DFT results

When CeMg3Al3C3 in R-3m is calculated with r²SCAN, the volume of the unit cell (hexagonal axes) is 938.4 Å³, the number of formula units Z is 6 and the volume per atom is 15.64 Å³.
When Hg3HfTi2N6 in C2/m is calculated with PET-OMat-S (machine-learned potential), the unit cell volume (24 atoms) is 336.2 Å³.
We ran r2SCAN+rVV10 on Ag5BiCl12 in P-1 and found that its unit-cell volume is 446.9 Å³, its number of atoms in the cell is 18 and its volume per atom is 24.83 Å³.
We ran MACE-MPA-0 (machine-learned potential) on spinel zinc indate in Fd-3m and found that its cell volume V (Z = 8) is 740.1 Å³.
We ran GFN1-xTB (tight binding) on Pb4TeSe3 in Pm-3m and found that its cell volume is 217.8 Å³ and its number of formula units Z is 1.
When MgMoO4 (magnesium molybdate) in Cmcm is calculated with r2SCAN+rVV10, the cell volume V is 307.9 Å³ and the number of atoms in the cell is 24.
We ran HSEsol+SOC on Cu3Te2 in P4mm and found that its unit cell volume is 95.39 Å³ and its number of formula units Z is 1.
We ran r²SCAN on La2PtCuZn4 in Amm2 and found that its conventional cell volume (16 atoms) is 312.1 Å³.
We ran r²SCAN on YAuZn in Pnma and found that its volume of the conventional unit cell is 243.5 Å³ and its number of formula units Z is 4.
We ran r²SCAN on Nb2V4ZnAl in R-3m and found that its unit cell volume (hexagonal axes) is 368.9 Å³ and its number of atoms in the cell is 24.
When CaFeSi in P4/nmm is calculated with r2SCAN+rVV10, the cell volume (6 atoms) is 113.9 Å³.
When Sc4Ni3PtPd4Zn2Cd2 in Fmm2 is calculated with MACE-MPA-0 (machine-learned potential), the unit cell volume is 1034 Å³ and the number of formula units Z is 4.